Calculated properties

PtBr2Cl2 (space group Cmmm) | r2SCAN+rVV10 | electron band mass: 0.61 m₀
Tl4La3YS8 (space group R-3m) | r2SCAN+rVV10 | electron band mass: 1.30 m₀
Li10N3I (space group P-6m2) | DFT (r2SCAN) | electron band mass: 0.43 m₀
SrLu2O4 (space group Cmcm) | DFT (r2SCAN) | electron band mass: 0.64 m₀
CsHgI3 (space group Pmma) | r2SCAN+rVV10, without spin-orbit coupling, over all directions | electron band mass: 0.39 m₀
YSc2Ga3N6 (space group Cm), using the YSc2In3N6 cell parameters | DFT (r2SCAN) (remark: doubtful: a control may not isolate what it is meant to, or may not be quite as described) | electron band mass: 0.23 m₀
CdHgZn4Te6 (space group P3m1) | DFT (r2SCAN) | electron band mass: 0.09 m₀
Si2HCl5 (space group P21/c), at p = 0.5 GPa | r2SCAN+D3(BJ) (remark: doubtful) | electron band mass: 2.19 m₀